Computed values

Within r²SCAN and PBEsol+U, BaNd2MnS5 (#140) is found to have an electronic permittivity of 7.38, an ionic permittivity of 14.5, a refractive index of 2.72, a birefringence of 0.044, a reflectance below the gap of 0.213 and an electronic polarisability of 35.0 Å³ per formula unit.
Within r²SCAN+rVV10 with HSE06 band edges, Li at the Mg position in AgMg2GaTe4 (#121) (remark: further charges may be stable) is found to have a transition level above valence band (0/-1) of 0.34 eV and a transition level below conduction band (0/-1) of 1.84 eV.
Within r²SCAN+rVV10 with HSE06 band edges, In at the Mo position in 2H-MoS2 (#194) (remark: further charges may be stable) is found to have a unpaired electrons (charge 0) of 1.
Li4FeP6O18 (#1) was studied in r²SCAN+U, where its electrons per atom (filled shells, Fe 3d) equals 6.2, its band centre from the valence band top (filled shells, Fe 3d) equals -3.20 eV, its electrons per atom (filled shells, P 3p) equals 1.1, its band centre from the valence band top (filled shells, P 3p) equals -7.43 eV, its electrons per atom (filled shells, O 2p) equals 5.0 and its band centre from the valence band top (filled shells, O 2p) equals -4.73 eV.
Within r²SCAN, TiMn2Al5 (I4/mmm) is found to have a formation energy of -0.39 eV per atom.
NaPb2ScCl8 (P2/m) was studied in r²SCAN+rVV10, where its mean Bader charge (Na) equals 0.89 e, its mean Bader charge (Pb) equals 1.35 e, its mean Bader charge (Sc) equals 2.03 e and its mean Bader charge (Cl) equals -0.70 e.
FrTe3Se (#2) was studied in r²SCAN+rVV10, where its field gradient Vzz (Fr) equals -9.46 ×10²¹ V/m², its field gradient's asymmetry (Fr) equals 0.73, its field gradient Vzz (Se) equals 51.5 ×10²¹ V/m² and its field gradient's asymmetry (Se) equals 0.57.
MgV4O8 (#6) was studied in HSE, where its calculated least direct gap equals 1.47 eV.